Simulation summary

Crystal  Space group  Method  Result
rhombohedral PdF3  R-3c, No. 167  optB88-vdW  unit cell volume (hexagonal axes, 24 atoms) 306.2 Å³
orthorhombic Ta2NbAsB2  Amm2, No. 38  TM  volume of the unit cell (12 atoms) 169.6 Å³; volume per atom 14.14 Å³